Calculations on K2HfTe3 [No. 12] with r2SCAN meta-GGA yield a cell volume (24 atoms) of 846.0 Å³.